Computed values

At the r²SCAN level, Y2RuPdGa4 [Amm2] shows a width of the photon-energy range with hyperbolic dispersion of 0.00 eV and an average interband dielectric loss factor ε″ over the 800–2500 nm band of 33.
At the r²SCAN level, Mg2Cu5Zn5 [Pmmm] shows a width of the photon-energy range with hyperbolic dispersion of 0.00 eV and an average interband dielectric loss factor ε″ over the 800–2500 nm band of 35.
According to r²SCAN, MgZnGa3 [P21/m, #11] has a width of the photon-energy range with hyperbolic dispersion of 0.00 eV and an average interband dielectric loss factor ε″ over the 800–2500 nm band of 89.
At the r²SCAN level, LaRhH2 [P4/mmm] shows a width of the photon-energy range with hyperbolic dispersion of 0.00 eV and an average interband dielectric loss factor ε″ over the 800–2500 nm band of 9.0.
At the r²SCAN level, Sr3Zn2Al3 [Cmcm] shows a width of the photon-energy range with hyperbolic dispersion of 0.00 eV and an average interband dielectric loss factor ε″ over the 800–2500 nm band of 28.
At the r²SCAN level, Ca2ScPt4Al3 [P-4m2] shows a width of the photon-energy range with hyperbolic dispersion of 0.00 eV and an average interband dielectric loss factor ε″ over the 800–2500 nm band of 43.
According to r²SCAN, CaAg2In [P63/mmc, #194] has a width of the photon-energy range with hyperbolic dispersion of 0.00 eV and an average interband dielectric loss factor ε″ over the 800–2500 nm band of 37.
According to r²SCAN, Ni7Ge3 [C2/m] has a width of the photon-energy range with hyperbolic dispersion of 0.00 eV and an average interband dielectric loss factor ε″ over the 800–2500 nm band of 44.
According to r²SCAN, Sr5Cu3 [I4/mcm, #140] has a width of the photon-energy range with hyperbolic dispersion of 0.00 eV and an average interband dielectric loss factor ε″ over the 800–2500 nm band of 36.
According to r²SCAN, V6W5Al [Cmmm, #65] has a width of the photon-energy range with hyperbolic dispersion of 0.00 eV and an average interband dielectric loss factor ε″ over the 800–2500 nm band of 65.
According to r²SCAN, Mg5AgAl [C2/c] has a width of the photon-energy range with hyperbolic dispersion of 0.00 eV and an average interband dielectric loss factor ε″ over the 800–2500 nm band of 82.
According to r²SCAN, CaYB12 [P4/mmm] has a width of the photon-energy range with hyperbolic dispersion of 0.07 eV and an average interband dielectric loss factor ε″ over the 800–2500 nm band of 5.6.